DFT results

Compound  Space group  Case  Functional  4ph scattering rate Γ_4ph normalised by the total rate for heat-carrying modes at room temperature (BTE with r2SCAN force constants) [%]  Thermal-conductivity-weighted median phonon mean free path at room temperature from r2SCAN BTE calculations [nm]
AlCrB₂O₆  #12  temperature: 300, grain: 20  r2SCAN meta-GGA  3.1  55.2
InBa₃N  #38  temperature: 300  r2SCAN meta-GGA  13.7  5.0